First-principles data

| Compound | Space group | Functional | States at the Fermi level per eV per atom of its element (La 5d) | States at the Fermi level per eV per atom of its element (La 4f) | States at the Fermi level per eV per atom of its element (Pt 5d) | States at the Fermi level per eV per atom of its element (Sb 5s) | States at the Fermi level per eV per atom of its element (Sb 5p) |
|---|---|---|---|---|---|---|---|
| La₂Pt₃Sb | Fmmm, No. 69 | r2SCAN | 0.26 | 0.031 | 0.11 | 0.005 | 0.17 |